r²SCAN+rVV10 predicts that Ba3Ti3O12B2 (space group P-62m, #189) has a unit cell volume of 253.6 Å³, a number of formula units Z of 1 and a volume per atom of 12.68 Å³. PBEsol gives CsCl-type MnRh a cell volume of 26.92 Å³, a number of atoms in the cell of 2 and a volume per atom of 13.46 Å³. r²SCAN+rVV10 gives PuAgRbS3 (space group P2_1/m, #11) a conventional cell volume of 319.4 Å³, a number of atoms in the cell of 12 and a volume per atom of 26.62 Å³. PBE+D3(BJ) predicts that δ-molybdenum mononitride (space group P6_3mc, #186) has a cell volume (Z = 8) of 158.5 Å³. HSE06 predicts that ilmenite FeTiO3 (space group R-3) has a unit-cell volume (hexagonal axes) of 315.3 Å³ and a number of atoms in the cell of 30. HSE06 gives MgPH (space group P21/m) a cell volume (Z = 4) of 208.7 Å³ and a volume per atom of 17.39 Å³. r²SCAN+rVV10 predicts that AcBi2O4I (space group P4/mmm, #123) has a conventional cell volume (8 atoms) of 159.7 Å³ and a volume per atom of 19.96 Å³. CHGNet 0.3.0 (machine-learned potential) gives CoGdSi3 (space group I4mm, #107) a unit cell volume (Z = 2) of 157.7 Å³. MACE-MPA-0 (machine-learned potential) gives wurtz-stannite GaCd2AgS4 a cell volume (16 atoms) of 389.3 Å³. WC predicts that Rb2O6IBr (space group R3m, #160) has a volume of the unit cell (hexagonal axes, 30 atoms) of 518.1 Å³ and a volume per atom of 17.27 Å³. r2SCAN gives Ag4Cl2IBr (space group I-4, #82) a unit cell volume (16 atoms) of 474.0 Å³. HSEsol predicts that BeHg4Se5 (space group I-4, #82) has a volume of the conventional unit cell of 508.8 Å³, a number of atoms in the cell of 20 and a volume per atom of 25.44 Å³. PBEsol predicts that PbSi5Ge6 (space group P3m1, #156) has a unit cell volume (12 atoms) of 271.9 Å³ and a volume per atom of 22.66 Å³. r²SCAN+rVV10 gives C14H14Mn2NO8P (space group P-1, #2) a cell volume of 876.0 Å³ and a number of formula units Z of 2. PBE predicts that La2PbZrO6 (space group R-3) has a conventional cell volume (hexagonal axes) of 504.3 Å³, a number of formula units Z of 3 and a volume per atom of 16.81 Å³. HSE06 gives HfMn3P2 (space group I4mm) (remark: doubtful) a unit cell volume (Z = 2) of 186.0 Å³.